Computed values

formula	symmetry	system	theory	calculated band gap [eV]
W3Mo2S5Se5	Cm	sheet, 1 layer	rVV10	1.53